Q: What does PBEsol+DMFT give for Ta4Pd (I4/m)?
A: The electronic specific-heat coefficient γ is 11.255 mJ/(mol K²).

Task: estimate the PBEsol+DMFT result for the (1 1 1) Y2FeGa6 surface (Fm-3m, no. 225) (d_slab = 14.8 Å).
Answer: electronic specific-heat coefficient γ 30.978 mJ/(mol K²)

Q: What does PBEsol+DMFT give for CoNi2Se4 (C2/m, no. 12)?
A: The electronic specific-heat coefficient γ is 13.559 mJ/(mol K²).

Task: estimate the PBEsol+DMFT result for a (110)-oriented slab of OsAl (thickness ~11 Å, Ru replacing the outermost Os atoms).
Answer: electronic specific-heat coefficient γ 4.538 mJ/(mol K²)

Task: estimate the PBEsol+DMFT result for TiCuAgF8 (P3m1, no. 156) (P = 16 GPa).
Answer: electronic specific-heat coefficient γ 29.69 mJ/(mol K²)

Task: estimate the PBEsol+DMFT result for CrCo3Rh5 (Imm2, no. 44).
Answer: electronic specific-heat coefficient γ 58.824 mJ/(mol K²)

Q: What does PBEsol+DMFT give for Ni4SiAs3 (P-6m2)?
A: The electronic specific-heat coefficient γ is 8.072 mJ/(mol K²).

Task: estimate the PBEsol+DMFT result for MgSiCo2 (Fm-3m).
Answer: electronic specific-heat coefficient γ 4.544 mJ/(mol K²)

Q: What does PBEsol+DMFT give for MoPt2-type VPt2 (Immm, no. 71)?
A: The electronic specific-heat coefficient γ is 6.204 mJ/(mol K²).

Q: What does PBEsol+DMFT give for FeSb2 (Pnnm, no. 58)?
A: The electronic specific-heat coefficient γ is 8.661 mJ/(mol K²).

Q: What does PBEsol+DMFT give for Nb2WZn (P4/mmm)?
A: The electronic specific-heat coefficient γ is 3.364 mJ/(mol K²).

Task: estimate the PBEsol+DMFT result for the (0001) surface of CoNi2 (P-3m1) (6.0 Å film).
Answer: electronic specific-heat coefficient γ 94.65 mJ/(mol K²)

Task: estimate the PBEsol+DMFT result for PtNiAuGa (P4mm, no. 99).
Answer: electronic specific-heat coefficient γ 3.992 mJ/(mol K²)

Q: What does PBEsol+DMFT give for HfTiGeSi3 (C2, no. 5)?
A: The electronic specific-heat coefficient γ is 5.196 mJ/(mol K²).

Q: What does PBEsol+DMFT give for Sc4PtCo2Ga (R-3m, no. 166)?
A: The electronic specific-heat coefficient γ is 29.512 mJ/(mol K²).

Task: estimate the PBEsol+DMFT result for Cr2Ir2C (C2/m, no. 12).
Answer: electronic specific-heat coefficient γ 10.230 mJ/(mol K²)

Task: estimate the PBEsol+DMFT result for TiNiSb (F-43m).
Answer: electronic specific-heat coefficient γ 8.523 mJ/(mol K²)

Q: What does PBEsol+DMFT give for the (10-10) surface of ScRuIn (P-62m) (10.9 Å film)?
A: The electronic specific-heat coefficient γ is 5.016 mJ/(mol K²).

Q: What does PBEsol+DMFT give for HfTaNb (P3m1, no. 156)?
A: The electronic specific-heat coefficient γ is 9.429 mJ/(mol K²).

Task: estimate the PBEsol+DMFT result for HfZr2TiN4 (Pmm2, no. 25).
Answer: electronic specific-heat coefficient γ 5.752 mJ/(mol K²)

Task: estimate the PBEsol+DMFT result for Zr3Mn2Au (P4/mmm).
Answer: electronic specific-heat coefficient γ 18.420 mJ/(mol K²)

Task: estimate the PBEsol+DMFT result for Mg2LaRh (Cmcm, no. 63).
Answer: electronic specific-heat coefficient γ 5.512 mJ/(mol K²)

Task: estimate the PBEsol+DMFT result for ScCo3C (Pm-3m, no. 221).
Answer: electronic specific-heat coefficient γ 7.920 mJ/(mol K²)

Task: estimate the PBEsol+DMFT result for FePd2S2 (Ibam, no. 72).
Answer: electronic specific-heat coefficient γ 7.525 mJ/(mol K²)